First-principles data

MACE-MPA-0 (machine-learned potential) predicts that Heusler MnPd2Sn has a cell volume (16 atoms) of 264.4 Å³.